Computed values

InBP2 (space group C2/m) by PBEsol -> cell volume (Z = 4) 266.8 Å³
Li2Mg2BiAs (lithium magnesium bismuth arsenide) (space group P-4m2, no. 115) by PET-OMAD-S (machine-learned potential) -> cell volume V 134.3 Å³, number of formula units Z 1, volume per atom 22.39 Å³
CdZn4Se5 (space group I4/mmm) by PET-OMat-S (machine-learned potential) -> unit cell volume (20 atoms) 408.6 Å³
TiBi4 intermetallic (space group P4/mcc, no. 124) by r²SCAN+rVV10 -> volume of the conventional unit cell 292.0 Å³, number of formula units Z 2
LiMgCl3 (lithium magnesium chloride) (space group C2/m, no. 12) by r²SCAN0 -> cell volume 406.6 Å³, number of atoms in the cell 20, volume per atom 20.33 Å³
CuGa5Te8 (copper gallium telluride) (space group P-42m, no. 111) by HSE06 -> unit cell volume (Z = 1) 426.3 Å³
Pb3O4 (lead oxide) (space group P4_2/mbc, no. 135) by vdW-DF-cx -> unit cell volume (Z = 4) 520.8 Å³
Ga3AlSb4 (gallium aluminum antimonide) (space group P-4m2, no. 115) by PBEsol+D3 -> unit cell volume 229.9 Å³, number of formula units Z 1
Ga5P2As2Sb (space group Imm2, no. 44) by LDA -> cell volume 441.7 Å³, number of formula units Z 2
PtCo3Al4 intermetallic (space group P4/mmm, no. 123) by r2SCAN -> unit cell volume 96.26 Å³, number of atoms in the cell 8, volume per atom 12.03 Å³
SrTeF6 (space group Fm-3m, no. 225) by SevenNet-0 (machine-learned potential) -> unit cell volume (Z = 4) 739.6 Å³
LiCa2Ni7 (space group P-4m2) by PBE -> conventional cell volume (10 atoms) 150.8 Å³
SrAuSn2 intermetallic (space group Cmcm, no. 63) by PBEsol -> unit-cell volume (Z = 4) 430.6 Å³
BaAu2SiSe4 (space group C222_1, no. 20) by r²SCAN+rVV10 -> volume of the conventional unit cell 852.8 Å³, number of formula units Z 4, volume per atom 26.65 Å³
fcc Zn by LDA -> unit cell volume 52.89 Å³, number of atoms in the cell 4
InAu3Sn intermetallic (space group Pmmn, no. 59) by PBEsol -> unit-cell volume 206.2 Å³, number of formula units Z 2